Simulation summary

compound; space group; method; result
YLi5F8; I-4m2, #119; r2SCAN+SOC; "conventional cell volume 278.5 Å³; number of formula units Z 2; volume per atom 9.946 Å³"
ZnCdW2O8; P2, #3; r2SCAN; "volume of the unit cell 142.5 Å³; number of atoms in the cell 12"
TaNiPt2; I4/mmm; PBE; "conventional cell volume 118.5 Å³; number of formula units Z 2"
alpha-Ga2O3; R-3c, #167; r2SCAN; "unit cell volume (hexagonal axes) 289.2 Å³; number of formula units Z 6"
Ru3ZnGaAl; P4mm; r2SCAN; "cell volume 80.46 Å³; number of atoms in the cell 6"
Ti2SSe2Te; P3m1; BEEF-vdW; "unit-cell volume 147.1 Å³; number of formula units Z 1; volume per atom 24.51 Å³"
BaMg3PbBiF; P4/nmm, #129; r2SCAN; unit cell volume (14 atoms) 374.4 Å³
Rb2PdI5; P4/mmm, #123; r2SCAN+rVV10; unit-cell volume (Z = 2) 662.7 Å³
tetragonal BaTiO3; -; r2SCANh; volume of the unit cell (5 atoms) 64.50 Å³
Sr2Ir2AlSi; P4mm, #99; r2SCAN; "unit-cell volume (6 atoms) 142.3 Å³; volume per atom 23.72 Å³"
chalcopyrite ZnSnP2; I-42d; r2SCAN; "cell volume 361.6 Å³; number of formula units Z 4"
MnFeSe4; P2/m; r2SCAN+rVV10; unit cell volume (6 atoms) 120.8 Å³
Rh3Pt; Pm-3m, #221; PET-OMat-S (machine-learned potential); "unit cell volume 57.63 Å³; number of atoms in the cell 4"
Ti; Im-3m; PBE; "unit cell volume 34.53 Å³; number of atoms in the cell 2; volume per atom 17.26 Å³"
D022 VNi3; I4/mmm; HSE06; "unit cell volume 86.08 Å³; number of atoms in the cell 8"
SnGe; I212121; PBEsol; "unit cell volume 456.8 Å³; number of atoms in the cell 16"
Y3Ge5; Fdd2; r2SCAN; "unit cell volume 1377 Å³; number of atoms in the cell 64; volume per atom 21.51 Å³"
Ti2WPd; P4/mmm, #123; r2SCAN; unit cell volume (Z = 1) 63.28 Å³
TiRhAgSn; F-43m, #216; PBEsol; "cell volume 262.9 Å³; number of atoms in the cell 16"
Sc2Co; I4/mcm, #140; B3LYP; "unit cell volume (12 atoms) 234.1 Å³; volume per atom 19.51 Å³"
ScO(CO2)(OH); C2/m, #12; r2SCAN; "volume of the unit cell (Z = 4) 360.6 Å³; volume per atom 12.88 Å³"
Fr2CaTe2; Ibam, #72; r2SCAN; "unit-cell volume 1048 Å³; number of formula units Z 4"
P4S10; R-3, #148; r2SCAN+D4; unit cell volume (hexagonal axes, 84 atoms) 2246 Å³
LaGa6Si; P4/mmm, #123; PBEsol; "unit cell volume (Z = 1) 154.6 Å³; volume per atom 19.32 Å³"
BaPbZr2O6; P4/mmm, #123; r2SCAN; "unit cell volume 146.3 Å³; number of formula units Z 1"
Ir2AlGa; Fm-3m; TM; "volume of the unit cell 216.6 Å³; number of atoms in the cell 16; volume per atom 13.54 Å³"
SnGe3S2Te2; Cm, #8; PBEsol; "volume of the unit cell 384.8 Å³; number of formula units Z 2"
Mn2FeB4; Immm; r2SCAN; "unit cell volume (14 atoms) 114.7 Å³; volume per atom 8.190 Å³"
ScNiO3; R3, #146; PET-OMat-S (machine-learned potential); "cell volume (hexagonal axes) 326.1 Å³; number of formula units Z 6"
MgZn4SSe4; Imm2, #44; PET-MAD-S 1.6+D3(BJ) (machine-learned potential); "cell volume 446.9 Å³; number of formula units Z 2"
zinc-blende AlAs; F-43m; GFN1-xTB (tight binding); "volume of the conventional unit cell 173.7 Å³; number of formula units Z 4; volume per atom 21.71 Å³"
InAl2Sb3; Imm2, #44; PBE; cell volume (12 atoms) 385.6 Å³